DFT results

Task: estimate the r2SCAN+U result for triclinic BiMnO5P (space group P-1, #2).
Answer: conduction-band density-of-states effective mass 1.9 mₑ, N_c at 300 K 6.5e+19 cm^-3, spacing of the two lowest conduction bands in the spin channel of the CBM 0.06 eV, hole effective mass 16 mₑ, effective hole mass for density of states calculations 18 mₑ and N_V (300 K) 1.9e+21 cm^-3

Task: estimate the r²SCAN result for monoclinic UThRb2N4 (space group P2/m, #10).
Answer: conduction-band density-of-states effective mass 6.7 mₑ, N_c at 300 K 4.4e+20 cm^-3, gap to the next-higher conduction band 0.26 eV, hole effective mass 1.1 mₑ, effective hole mass for density of states calculations 1.6 mₑ and N_V (300 K) 5.2e+19 cm^-3